First-principles data

formula; space group; functional; result
ordered W₀.₇₅Mo₀.₂₅; P4/mmm; PET-OMAD-S (machine-learned potential); "cell volume 62.45 Å³; number of atoms in the cell 4"
H₇P₂Si₂; P1̄; DFT (r2SCAN); "cell volume 344.1 Å³; number of atoms in the cell 22"
Nb₂O₆RbSr; P4/mmm; DFT (r2SCAN); cell volume (Z = 1) 131.5 Å³
Co₂Ge₂U; I4/mmm; DFT (r2SCAN); cell volume (10 atoms) 160.2 Å³